Calculated properties

Compound  Symmetry  Case  Theory  Remark  Result
ordered GaAs0.4Sb0.6  R3m, #160  -  PBEsol  -  softest optical mode frequency at q = 0 (negative if unstable) 34.33 cm⁻¹; orientation-averaged phonon thermal conductivity at room temperature 16.61 W/(m·K); basal-plane (⊥ c) lattice thermal conductivity at room temperature 18.21 W/(m·K); direction-averaged lattice contribution to the thermal conductivity at room temperature with every element isotopically pure 16.92 W/(m·K)
Al9Cu2Sr  P6/mmm, #191  -  MACE-MPA-0 (machine-learned potential)  -  softest optical mode frequency at q = 0 (negative if unstable) -43.74 cm⁻¹
Cd2MgS2Se  Imm2, #44  -  PET-MAD-S 1.6+D3(BJ) (machine-learned potential)  -  softest optical mode frequency at q = 0 (negative if unstable) 47.75 cm⁻¹
Pt5Mn  Cmmm, #65  -  r2SCAN  -  softest optical mode frequency at q = 0 (negative if unstable) 93.49 cm⁻¹
K2MgSnSe4  I-4  -  PET-OMAD-S (machine-learned potential)  -  softest optical mode frequency at q = 0 (negative if unstable) 42.54 cm⁻¹
AgNa2Cl3  Immm, #71  +1% biaxial strain in the (001) plane  PBEsol  -  softest optical mode frequency at q = 0 (negative if unstable) 50.66 cm⁻¹
ordered YTe0.5S0.5  R-3m, #166  -  SevenNet-l3i5 (machine-learned potential)  -  softest optical mode frequency at q = 0 (negative if unstable) 102.5 cm⁻¹
AlAgSSe  I212121, #24  -  r2SCAN  -  softest optical mode frequency at q = 0 (negative if unstable) 20.05 cm⁻¹; orientation-averaged phonon thermal conductivity at room temperature 0.823 W/(m·K); direction-averaged lattice contribution to the thermal conductivity at room temperature with every element isotopically pure 0.825 W/(m·K)
FeNbO4  Pnc2  -  HSE06  not the ground state  softest optical mode frequency at q = 0 (negative if unstable) 126.4 cm⁻¹
CaCN2  P63/mmc  -  PBEsol  -  softest optical mode frequency at q = 0 (negative if unstable) 38.36 cm⁻¹
A15 V3Si  -  -1% uniaxial strain along [110]  PBEsol  -  softest optical mode frequency at q = 0 (negative if unstable) 119.0 cm⁻¹
ZrS2  P63mc, #186  +2% uniaxial strain along [11-20]  HSE06+D3  -  softest optical mode frequency at q = 0 (negative if unstable) 16.46 cm⁻¹